DFT results

formula  space group  theory  result
orthorhombic SbSBr  Pnma  r2SCAN+rVV10  wavenumber of the lowest optical phonon at the Γ point 24 cm^-1; highest zone-centre vibrational wavenumber excluding the longitudinal-optical (LO) shift 326 cm^-1
orthorhombic K$_{2}$TeS$_{2}$  Cmc2$_{1}$  r2SCAN+rVV10  wavenumber of the lowest optical phonon at the Γ point 70 cm^-1; maximum phonon frequency ω$_{max}$ at Γ (with NAC) 342 cm^-1; average polar-mode frequency ⟨ω⟩ 126 cm^-1